First-principles data

MnU₂O₂Se₃ (I4/mmm) / r2SCAN / local magnetic moment on Mn: 4.19 μ_B / local magnetic moment on U: 1.88 μ_B / local magnetic moment on O: -0.04 μ_B
CrAu₈Zn₂ (C2/m) / r2SCAN / local magnetic moment on Cr: 3.77 μ_B
Sr2MnRh3Ge4 (P-4m2) / r2SCAN / local magnetic moment on Mn: 3.61 μ_B
SrZnCoF₆ (P3̄1c) / r2SCAN+U / local magnetic moment on Co: 2.65 μ_B
Fe14ZnGe (Cmmm) / r2SCAN / local magnetic moment on Zn: -0.09 μ_B / local magnetic moment on Ge: -0.11 μ_B
NiRh₄Pt₄ (I4/mmm) / r2SCAN / local magnetic moment on Ni: 1.13 μ_B / local magnetic moment on Rh: 0.69 μ_B / local magnetic moment on Pt: 0.33 μ_B
BaSr₇CoFe₇O₂₄ (R3m) / r2SCAN+U / local magnetic moment on Co: 2.70 μ_B
Co₃RhIr₂ (P2₁/m) / r2SCAN / local magnetic moment on Rh: 0.67 μ_B
YMn₃(BO₃)₄ (R3) / r2SCAN+U / local magnetic moment on Mn: 3.39 μ_B
La3Rh4Ge4 (I-43m) / r2SCAN / local magnetic moment on La: 0.07 μ_B / local magnetic moment on Rh: 0.12 μ_B
TlNiAlF6 (P312) / r2SCAN+U / local magnetic moment on Ni: 1.75 μ_B
Ra₂FeNpO₆ (I4/mmm) / r2SCAN+U / local magnetic moment on Fe: 3.38 μ_B / local magnetic moment on Np: 1.15 μ_B
Rb₃AmV₂O₈ (P3̄m1) / r2SCAN / local magnetic moment on Am: 5.37 μ_B / local magnetic moment on V: 0.04 μ_B
NiPt₆Cu₅ (P2/m) / r2SCAN / local magnetic moment on Ni: 1.12 μ_B
SrCuZn₂F₈ (Cmmm) / r2SCAN+U / local magnetic moment on Cu: 0.82 μ_B
Yb2RhOsO6 (C2/m) / r2SCAN / local magnetic moment on Yb: 0.56 μ_B / local magnetic moment on Os: 0.91 μ_B
EuPdIn₂ (Cmcm) / r2SCAN / local magnetic moment on Eu: 6.80 μ_B
CrSn2Se4 (Pbam) / r2SCAN / local magnetic moment on Cr: 2.89 μ_B
NaCaVF₆ (P4₂nm) / r2SCAN+U / local magnetic moment on V: 1.54 μ_B
Cs₂CrS₃ (Cmce) / r2SCAN+rVV10 / local magnetic moment on Cr: 1.80 μ_B
NiPd4In (C2/m) / r2SCAN / local magnetic moment on Ni: 0.97 μ_B
SrEuI₄ (P2/m) / r2SCAN+rVV10 / local magnetic moment on Eu: 6.93 μ_B
Na4CeIn3S8 (R-3m) / r2SCAN / local magnetic moment on Ce: 0.97 μ_B
Sr₂CrMoO₆ (P2₁/c) / r2SCAN+U / local magnetic moment on Cr: 2.31 μ_B / local magnetic moment on Mo: -0.48 μ_B
CaNiNb₂N₄ (Cmcm) / r2SCAN / local magnetic moment on Ni: 0.09 μ_B
CoMnCr2Se6 (R3) / r2SCAN / local magnetic moment on Co: 0.75 μ_B / local magnetic moment on Mn: 3.80 μ_B
HfTa2Fe3 (P4/mmm) / r2SCAN / local magnetic moment on Hf: -0.25 μ_B
FePdF6 (R-3) / r2SCAN+U / local magnetic moment on Fe: 3.99 μ_B / local magnetic moment on Pd: -0.57 μ_B
Co₁₀AlB₃ (Fm3̄m) / r2SCAN / local magnetic moment on Al: -0.05 μ_B / local magnetic moment on B: -0.10 μ_B
Ni₂Pd (Fd3̄m) / r2SCAN / local magnetic moment on Ni: 0.77 μ_B / local magnetic moment on Pd: 0.16 μ_B
La₈CoNi₂Rh (P2/m) / r2SCAN / local magnetic moment on Co: 0.10 μ_B
CsCdUTe3 (Cmcm) / r2SCAN+rVV10 / local magnetic moment on U: 2.84 μ_B